* vertical CdCl₂/MoTe₂ heterostructure of monolayers: r2SCAN+rVV10 with HSE06 band edges electron barrier from the lower sheet into the upper 0.157 eV
* ZnSbO₂F (space group #11): rVV10 lowest optical phonon at the zone centre (negative if imaginary) 75.74 cm⁻¹
* YbRh₆As₄ (space group #187): r2SCAN states at the Fermi level per eV per atom of its element (Yb 5d) 0.20, states at the Fermi level per eV per atom of its element (Yb 4f) 3.61, states at the Fermi level per eV per atom of its element (Rh 4d) 0.52, states at the Fermi level per eV per atom of its element (As 4s) 0.026, states at the Fermi level per eV per atom of its element (As 4p) 0.23
* YMgNi2Ge2 (space group P-3m1): r2SCAN field gradient Vzz (Ni) 2.01 ×10²¹ V/m², field gradient's asymmetry (Ni) 0.00, quadrupole coupling size (Ni) 7.88 MHz, highest NQR line (Ni) 3.94 MHz, field gradient Vzz (Ge) 6.49 ×10²¹ V/m², field gradient's asymmetry (Ge) 0.00
* Na3Fe(CO3)(PO4) (space group P21/m): r2SCAN+U shifted to the HSE06 gap refractive index at 589 nm (along b) 1.58, refractive index at 589 nm (at 8° from a) 1.64, refractive index at 589 nm (nearly perpendicular to the ab plane) 1.65
* Gd₃Al₂ (space group #136): r2SCAN magnetisation 2.17 T, spin polarisation at Fermi level 29 %; vs experimental value: Gd3Al2 (phase not stated): saturation moment per atom = 4.29 μB (polycrystal)
* δ-tungsten mononitride (space group #187), shear strain of +5.4% between the [11̄00] and [112̄0] directions: HSE06 lowest optical phonon at the zone centre (negative if imaginary) 437.1 cm⁻¹
* AgHfO(PO4) (space group C2/c), at 300 K: r2SCAN cubic forces at classical thermal displacements percent of harmonic 15, tunnelling percent of conductivity 26
* Ti₂Pd₂Au (space group #63): r2SCAN interband ε2 (3 eV) 16, interband ε2 (5 eV) 9.0
* GaAlAsP (space group R3m), temperature: 300: HSE06 lattice thermal conductivity along c at 300 K by the Boltzmann equation in HSE06 46.88 W/(m K)
* Cs₃NaMg₂Pb₂ (space group #6): r2SCAN shifted to the HSE06 gap with spin–orbit coupling refractive index at long wavelengths 3.71, electronic permittivity 13.8, refractive index at 589 nm 2.76, birefringence at long wavelengths 0.899, birefringence at 589 nm 0.535, onset of direct absorption at 1 per μm 0.48 eV
* GaAlSTeSe (space group #1): HSE06 computed band gap 2.85 eV